Simulation summary

We ran r2SCAN meta-GGA on Ta4In [C2/m] and found that its density of states at the Fermi energy is 0.88 per eV per atom. When ordered BaMg0.8Zn0.2 [P4/mmm] is calculated with r2SCAN meta-GGA, the density of states at the Fermi energy is 0.76 per eV per atom.